Calculated properties

[r²SCAN] ZrSi2/InAlP2(110) metal-semiconductor junction: interface energy = 0.527 J m-2
[r²SCAN] Ti3Sb/AlN(0001) metal-semiconductor junction: interface energy = 1.73 J m-2
[r²SCAN] ZrGe/c-BN(001) metal-semiconductor junction: interface energy = 2.34 J m-2
[r²SCAN] YSi on Ge(001): interface energy = -0.06 J m-2
[r²SCAN] IrGe/CdSe(0001) metal-semiconductor junction: interface energy = 0.997 J m-2
[r²SCAN] TiB2/CdSe(0001) metal-semiconductor junction: interface energy = 2.00 J m-2
[r²SCAN] Pb/InGaP2(001) metal-semiconductor junction: interface energy = 0.584 J m-2
[r²SCAN] LaNi3/Ge(111) metal-semiconductor junction: interface energy = -0.83 J m-2
[r²SCAN] Bi/CdSe(10-10) metal-semiconductor junction: interface energy = 0.549 J m-2
[r²SCAN] V2H/InP(001) metal-semiconductor junction: interface energy = 0.47 J m-2
[r²SCAN] Sr on SiGe(001): interface energy = -1.04 J m-2
[r²SCAN] W2B/SiGe(110) metal-semiconductor junction: interface energy = 1.81 J m-2
[r²SCAN] ZrW2/H-terminated diamond(001) metal-semiconductor junction: interface energy = 2.84 J m-2
[r²SCAN] Eu on GaAs(001): interface energy = -2.81 J m-2
[r²SCAN] Ho on InAs(001): interface energy = -3.45 J m-2
[r²SCAN] ScIr/3C-SiC(001) metal-semiconductor junction: interface energy = 1.25 J m-2
[r²SCAN] Mo3Si/Si(110) metal-semiconductor junction, with interfacial Pt: interface energy = 0.84 J m-2
[r²SCAN] Tb/ZnS(001) metal-semiconductor junction: interface energy = -3.52 J m-2
[r²SCAN] Pt3Te4/ZnO(000-1) metal-semiconductor junction: interface energy = 1.28 J m-2
[r²SCAN] Ga/In2AsP(001) metal-semiconductor junction: interface energy = 0.28 J m-2
[r²SCAN] Be/InP(110) metal-semiconductor junction: interface energy = 1.63 J m-2
[r²SCAN] YNi3/InAlP2(001) metal-semiconductor junction: interface energy = -0.64 J m-2
[r²SCAN] LaPt5 on Ga2AsSb(001): interface energy = 0.07 J m-2
[r²SCAN] TaRu/H-terminated diamond(111) metal-semiconductor junction: interface energy = 1.22 J m-2
[r²SCAN] Hf on ZnO(10-10): interface energy = -6.29 J m-2
[r²SCAN] Zr3In/β-Ga2O3(100) metal-semiconductor junction: interface energy = -5.09 J m-2
[r²SCAN] YZn3/Si(110) metal-semiconductor junction: interface energy = 0.68 J m-2
[r²SCAN] InP3 on Si(110): interface energy = 0.60 J m-2
[r²SCAN] silver–rhodium interface: interfacial energy = 0.831 J m-2, ideal work of adhesion = 2.349 J m-2
[r²SCAN] YB2/α-Ga2O3(0001) metal-semiconductor junction: interface energy = -3.02 J m-2
[r²SCAN] Ba on CdSe(0001): interface energy = -3.88 J m-2
[r²SCAN] ZrGa on BeTe(001): interface energy = 0.09 J m-2